First-principles data

Cr3AgO8 (space group C2/m) by DFT-PBEsol → onset energy of strong light absorption (abs. coeff. 10/μm) 1.111 eV, reflectance at 589 nm 26.01 %, 589 nm refractive index 2.683, imaginary refractive index (589 nm) 0.970, 193 nm refractive index 1.645, imaginary refractive index (193 nm) 1.181
BeHg3SeTe3 (space group Amm2), at 3 GPa by DFT-r2SCAN → median energy of optical transitions 3.517 eV
TlBaBi2Nb3O12 (space group R32) by DFT-r2SCAN → fractional area of the dominant set of symmetry-equivalent faces on the Wulff polyhedron 65 %, elongation of the equilibrium morphology 1
Mg6Ni2Ga (space group Immm) by DFT-r2SCAN → spectral width of the hyperbolic regime 0.00 eV, average interband ε₂ between 800 and 2500 nm 49